According to EAM (force field), AgCo3 (Pmmn) has a cell volume of 102.3 Å³ and a number of formula units Z of 2.
According to r²SCAN, Pd3Rh2La (Cmmm) has a volume of the unit cell (Z = 2) of 215.0 Å³ and a volume per atom of 17.92 Å³.
At the PET-OMAD-S (machine-learned potential) level, tungstia (WO3) (Cmcm) shows a volume of the unit cell of 223.3 Å³ and a number of formula units Z of 4.
According to HSE06, AuRbI2 (I4/mcm) has a unit cell volume (Z = 4) of 726.6 Å³.
According to PBE+D3, dysprosium sesquisulfide (Dy2S3) (Pnma) has a volume of the unit cell of 416.6 Å³, a number of atoms in the cell of 20 and a volume per atom of 20.83 Å³.
At the PBEsol level, SnGeCO (P3m1) shows a unit cell volume (4 atoms) of 60.99 Å³.
According to PBEsol, TiGe (F-43m) has a cell volume (Z = 4) of 191.1 Å³.
At the BEEF-vdW level, Cu4Pt (I4/m) shows a cell volume (Z = 2) of 131.2 Å³.
At the r²SCAN level, Zn3Mg9Ba (C2/m) shows a cell volume V of 580.3 Å³, a number of atoms in the cell of 26 and a volume per atom of 22.32 Å³.
At the PET-OMat-S (machine-learned potential) level, Fe2CdCaGe4O12 (C2) shows a cell volume V (40 atoms) of 507.6 Å³.
At the r²SCAN level, Ti2FeS4 (Fd-3m) shows a unit cell volume (56 atoms) of 1030 Å³.
According to PBEsol, VTi2C3 (Immm) has a cell volume of 113.7 Å³ and a number of formula units Z of 2.
At the r2SCAN+rVV10 level, MoH3F3 (R3m) shows a conventional cell volume (hexagonal axes) of 172.2 Å³ and a number of formula units Z of 3.
According to PBE, PtTiSi (F-43m) has a volume of the conventional unit cell of 205.4 Å³ and a number of formula units Z of 4.
According to SevenNet-0 (machine-learned potential), LaAs2O4I (P4/mmm) has a cell volume (Z = 1) of 144.6 Å³.
At the r²SCAN level, KScC2O6 (R-3c) shows a volume of the unit cell (hexagonal axes, 60 atoms) of 769.2 Å³.
At the r²SCAN level, Ti2Si (I4/mcm) shows a conventional cell volume (12 atoms) of 185.1 Å³.
At the HSE06 level, BaAg2Sn2 (I4/mmm) shows a unit cell volume of 272.1 Å³ and a number of atoms in the cell of 10.
According to PET-OMat-S (machine-learned potential), MgGa2 (I4/mmm) has a unit cell volume of 116.0 Å³ and a number of atoms in the cell of 6.
At the MS2 level, cubic cadmium(II) telluride shows a unit cell volume of 273.8 Å³ and a number of formula units Z of 4.
At the r2SCAN+rVV10 level, Mn2As2Se5 (P-1) shows a volume of the conventional unit cell of 403.6 Å³ and a number of atoms in the cell of 18.
At the LDA level, germanium antimonide (GeSb) (P4/mmm) shows a cell volume V (Z = 1) of 48.05 Å³.
According to PBEsol, Ba2SmPaO6 (Fm-3m) has a volume of the conventional unit cell of 687.1 Å³ and a number of atoms in the cell of 40.
At the PET-MAD-S 1.6 (machine-learned potential) level, rock-salt scandium(III) nitride shows a unit cell volume of 89.81 Å³, a number of atoms in the cell of 8 and a volume per atom of 11.23 Å³.
According to r²SCAN, PbSnSi4Ge6 (Pm) has a unit cell volume of 287.1 Å³ and a number of formula units Z of 1.
At the r2SCANh level, Pb2BaTeO6 (C2/m) shows a cell volume (20 atoms) of 335.6 Å³.
At the r²SCAN level, In3Zn2Sr2 (Cmcm) shows a unit cell volume of 760.8 Å³, a number of atoms in the cell of 28 and a volume per atom of 27.17 Å³.
At the r²SCAN level, NiTc3P4 (Pm) shows a unit-cell volume of 105.8 Å³, a number of atoms in the cell of 8 and a volume per atom of 13.23 Å³.
According to MACE-MPA-0 (machine-learned potential), Ti5HfN6 (C2/m) has a cell volume of 239.5 Å³ and a number of atoms in the cell of 24.
At the r2SCAN+U level, Ni3ZnO4 (R-3m) shows a unit cell volume (hexagonal axes) of 223.0 Å³, a number of atoms in the cell of 24 and a volume per atom of 9.290 Å³.
According to r2SCAN+rVV10, potassium lutetium sulfide (KLuS2) (R-3m) has a cell volume V (hexagonal axes, 12 atoms) of 292.6 Å³.
According to GFN1-xTB (tight binding), AlB4N5 (I-4) has a volume of the conventional unit cell of 137.8 Å³ and a number of atoms in the cell of 20.